{"formula": "TiVO4", "sg": "Pmn21", "xc": "PBE", "unit-cell volume [Å³]": 198.8, "number of atoms in the cell": 12}
{"formula": "pyrite-type MnTe2", "sg": "Pa-3", "xc": "HSE06", "conventional cell volume (12 atoms) [Å³]": 341.0}
{"formula": "K2SnS2", "sg": "P21/c", "xc": "r²SCAN+rVV10", "unit cell volume [Å³]": 612.0, "number of formula units Z": 4}
{"formula": "ordered Hf0.5Ti0.5NiSi4", "sg": "P2/m", "xc": "PET-OMat-S (machine-learned potential)", "unit cell volume (12 atoms) [Å³]": 183.5, "volume per atom [Å³]": 15.29}
{"formula": "Rb2MnTe2", "sg": "Ibam", "xc": "PET-OMat-S (machine-learned potential)", "volume of the conventional unit cell (20 atoms) [Å³]": 820.0, "volume per atom [Å³]": 41.00}
{"formula": "LiO2Cl", "sg": "Cmcm", "xc": "HSE06", "remark": "doubtful: it relaxed to a cell whose proportions differ from the given one's by over 8%", "unit cell volume (Z = 4) [Å³]": 237.7}
{"formula": "Li2CdSnTe4", "sg": "I-4", "xc": "HSE06+D3", "volume of the conventional unit cell [Å³]": 491.7, "number of formula units Z": 2}
{"formula": "SnPbS2", "sg": "P4/nmm", "xc": "r2SCAN", "volume of the conventional unit cell [Å³]": 210.3, "number of atoms in the cell": 8}
{"formula": "Cd3HgTe4", "sg": "Pm", "xc": "PET-OMAD-S+D3(BJ) (machine-learned potential)", "volume of the conventional unit cell (8 atoms) [Å³]": 264.4}
{"formula": "K2TlInTe4", "sg": "I-42m", "xc": "r²SCAN+rVV10", "cell volume [Å³]": 545.8, "number of atoms in the cell": 16}
{"formula": "Li4CeSn2", "sg": "R-3m", "xc": "r²SCAN+rVV10", "unit cell volume (hexagonal axes, Z = 3) [Å³]": 465.1}
{"formula": "ordered InGa0.5Al0.5S3", "sg": "P-6m2", "xc": "PBE", "cell volume V (10 atoms) [Å³]": 214.7, "volume per atom [Å³]": 21.47}
{"formula": "LaPdGeN", "sg": "P4/nmm", "xc": "r2SCAN", "unit-cell volume [Å³]": 140.5, "number of formula units Z": 2}
{"formula": "SrAl2Te4", "sg": "Cccm", "xc": "r²SCAN+rVV10", "unit-cell volume (Z = 4) [Å³]": 928.2}
{"formula": "YPt2P2", "sg": "P4/nmm", "xc": "LDA", "unit-cell volume [Å³]": 165.6, "number of formula units Z": 2}
{"formula": "Pd4Co3Sn2", "sg": "C2/m", "xc": "PBEsol", "cell volume [Å³]": 258.2, "number of formula units Z": 2, "volume per atom [Å³]": 14.34}
{"formula": "full-Heusler Ru2TiGe", "xc": "PBE", "volume of the conventional unit cell (16 atoms) [Å³]": 224.8}
{"formula": "CoFeCr4S8", "sg": "F-43m", "xc": "r2SCAN", "volume of the unit cell [Å³]": 978.3, "number of atoms in the cell": 56}
{"formula": "La3Ni", "sg": "Pnma", "xc": "r²SCAN+D4", "cell volume (16 atoms) [Å³]": 477.1}
{"formula": "NbRhNi2", "sg": "Pmmn", "xc": "SevenNet-l3i5 (machine-learned potential)", "unit-cell volume [Å³]": 108.0, "number of atoms in the cell": 8}
{"formula": "Pt3PdIn2", "sg": "P4/mmm", "xc": "PBEsol", "unit cell volume (Z = 1) [Å³]": 98.54}
{"formula": "GaAlAs2", "sg": "P3m1", "xc": "PBEsol", "volume of the unit cell [Å³]": 91.23, "number of formula units Z": 1}
{"formula": "2H-NbSe2", "xc": "GFN1-xTB (tight binding)", "unit cell volume [Å³]": 106.5, "number of formula units Z": 2}
{"formula": "Ba2Sc2O5", "sg": "P4/mmm", "xc": "PBEsol", "cell volume [Å³]": 138.0, "number of formula units Z": 1}